Q: What does hybrid DFT (HSE06) give for MnGaF3 (R3m)?
A: The unit cell volume (hexagonal axes) is 229.0 Å³ and the number of formula units Z is 3.

Task: estimate the DFT (r2SCAN) result for SrPd$_3$H (No. 221).
Answer: conventional cell volume 75.70 Å³, number of atoms in the cell 5 and volume per atom 15.14 Å³

Q: What does DFT (PBE) give for NbN (P63mc)?
A: The conventional cell volume is 52.89 Å³ and the number of formula units Z is 2.

Task: estimate the DFT (r2SCAN) result for Fe4Pd3Pt9 (R3m).
Answer: cell volume (hexagonal axes) 699.8 Å³ and number of atoms in the cell 48